Simulation summary

Fe7Ni2 (space group P-3m1), +3.6% biaxial strain in the (0001) plane by DFT (r2SCAN) => magnetic moment 2.41 μB per atom
RbSn₂Br₅ (space group I4/mcm) by r2SCAN+rVV10 => V/N 31.9 A^3/atom